PBE run on manganese iron silicide MnFe2Si2 [No. 83] finished: unit cell volume (Z = 2) = 106.8 Å³
PBEsol run on Au2Al [I4/mcm] finished: volume of the unit cell = 211.1 Å³, number of atoms in the cell = 12
vdW-DF3-opt2 run on GeSb4Se7 [No. 164] finished: cell volume V (12 atoms) = 312.6 Å³
HSE06 run on lithium lanthanum arsenide Li3LaAs2 [No. 164] finished: volume of the unit cell (6 atoms) = 114.5 Å³
r2SCAN run on yttrium tin telluride Y2Sn2Te [No. 38] finished: volume of the unit cell (Z = 4) = 562.2 Å³, volume per atom = 28.11 Å³
r2SCAN run on Rb-Pt-Sn compound Rb6PtSn [No. 38] finished: volume of the conventional unit cell = 1074 Å³, number of atoms in the cell = 16, volume per atom = 67.13 Å³
PBEsol run on ordered Ta0.5Nb0.5B [No. 38] finished: unit-cell volume (8 atoms) = 89.15 Å³, volume per atom = 11.14 Å³
rev-vdW-DF2 run on tungsten zirconium sulfide W3ZrS8 [No. 187] finished: unit cell volume (Z = 1) = 226.5 Å³, volume per atom = 18.87 Å³
r2SCAN run on V-Cr-Mn compound V4Cr2Mn3 [No. 164] finished: unit cell volume (Z = 1) = 116.4 Å³
PET-OMat (a learned potential that was trained on PBE), at its own relaxed structure and not DFT's run on antimony pentoxide [No. 15] finished: volume of the conventional unit cell (Z = 4) = 338.0 Å³
PET-OMAD-S (machine-learned potential) run on BaCaMg [I4mm] finished: unit cell volume = 236.9 Å³, number of atoms in the cell = 6, volume per atom = 39.48 Å³
PBE run on Hg2SeTe [No. 156] finished: unit cell volume = 135.5 Å³, number of formula units Z = 1